First-principles data

Formula & Symmetry & Theory & Volume of the unit cell (18 atoms) [Å³] \\
\hline
ZrNb2S6 & P63/mcm & r²SCAN+rVV10 & 369.5 \\